First-principles data

| Formula | Space group | Method | Result |
|---|---|---|---|
| Sc2Mg3Ag2 | C2/m, no. 12 | DFT-r2SCAN | states at the Fermi level per eV per atom of its element (Sc 3d) 1.34; states at the Fermi level per eV per atom of its element (Ag 4d) 0.045 |
| W2CoIr9 | P4/mmm | DFT-r2SCAN | states at the Fermi level per eV per atom of its element (W 5d) 0.29; states at the Fermi level per eV per atom of its element (Co 3d) 0.87; states at the Fermi level per eV per atom of its element (Ir 5d) 0.41 |
| Hf5Al2C3 | R-3m | DFT-r2SCAN | states at the Fermi level per eV per atom of its element (Hf 5d) 0.37; states at the Fermi level per eV per atom of its element (Al 3p) 0.14; states at the Fermi level per eV per atom of its element (C 2p) 0.038 |
| ZrIr3Si2 | C2/m | DFT-r2SCAN | states at the Fermi level per eV per atom of its element (Zr 4d) 0.66; states at the Fermi level per eV per atom of its element (Ir 5d) 0.45; states at the Fermi level per eV per atom of its element (Si 3p) 0.20 |
| Ra2AmOsO6 | Fm-3m, no. 225 | DFT-r2SCAN | states at the Fermi level per eV per atom of its element (Ra 6d) 0.004; states at the Fermi level per eV per atom of its element (Am 6d) 0.021; states at the Fermi level per eV per atom of its element (Am 5f) 0.31; states at the Fermi level per eV per atom of its element (Os 5d) 0.098; states at the Fermi level per eV per atom of its element (O 2p) 0.012 |
| La3Co4Ga2 | C2/m, no. 12 | DFT-r2SCAN | states at the Fermi level per eV per atom of its element (La 5d) 0.63; states at the Fermi level per eV per atom of its element (La 4f) 0.065; states at the Fermi level per eV per atom of its element (Co 3d) 0.59; states at the Fermi level per eV per atom of its element (Ga 4s) 0.022; states at the Fermi level per eV per atom of its element (Ga 4p) 0.32 |
| PrAg2Si2 | I4/mmm, no. 139 | DFT-r2SCAN | states at the Fermi level per eV per atom of its element (Pr 5d) 0.41; states at the Fermi level per eV per atom of its element (Ag 4d) 0.050; states at the Fermi level per eV per atom of its element (Si 3p) 0.23 |
| VW2 | Fmmm, no. 69 | DFT-r2SCAN | states at the Fermi level per eV per atom of its element (V 3d) 0.74; states at the Fermi level per eV per atom of its element (W 5d) 0.29 |
| CrIr5 | Cmmm | DFT-r2SCAN | states at the Fermi level per eV per atom of its element (Cr 3d) 0.72; states at the Fermi level per eV per atom of its element (Ir 5d) 0.70 |
| W2IrPt | Pmm2, no. 25 | DFT-r2SCAN | states at the Fermi level per eV per atom of its element (W 5d) 0.52; states at the Fermi level per eV per atom of its element (Ir 5d) 0.30; states at the Fermi level per eV per atom of its element (Pt 5d) 0.23 |
| Sr5Ca | Amm2, no. 38 | DFT-r2SCAN | states at the Fermi level per eV per atom of its element (Sr 4d) 0.41; states at the Fermi level per eV per atom of its element (Ca 3d) 0.33 |
| Ba2MnAu3Sb4 | P-4m2, no. 115 | r2SCAN+rVV10 | states at the Fermi level per eV per atom of its element (Ba 5d) 0.089; states at the Fermi level per eV per atom of its element (Mn 3d) 0.086; states at the Fermi level per eV per atom of its element (Au 5d) 0.048; states at the Fermi level per eV per atom of its element (Sb 5s) 0.023; states at the Fermi level per eV per atom of its element (Sb 5p) 0.18 |
| SrAgIn2 | Cmcm, no. 63 | DFT-r2SCAN | states at the Fermi level per eV per atom of its element (Sr 4d) 0.37; states at the Fermi level per eV per atom of its element (Ag 4d) 0.035; states at the Fermi level per eV per atom of its element (In 5s) 0.057; states at the Fermi level per eV per atom of its element (In 5p) 0.34 |
| HfPdAu6 | C2/m, no. 12 | DFT-r2SCAN | states at the Fermi level per eV per atom of its element (Hf 5d) 1.00; states at the Fermi level per eV per atom of its element (Pd 4d) 0.36; states at the Fermi level per eV per atom of its element (Au 5d) 0.11 |
| Ba2Pt4ZnSn3 | P-4m2, no. 115 | DFT-r2SCAN | states at the Fermi level per eV per atom of its element (Ba 5d) 0.58; states at the Fermi level per eV per atom of its element (Pt 5d) 0.30; states at the Fermi level per eV per atom of its element (Zn 3d) 0.008; states at the Fermi level per eV per atom of its element (Sn 5s) 0.049; states at the Fermi level per eV per atom of its element (Sn 5p) 0.68 |
| Li3Al2 | R-3m | DFT-r2SCAN | states at the Fermi level per eV per atom of its element (Al 3p) 0.36 |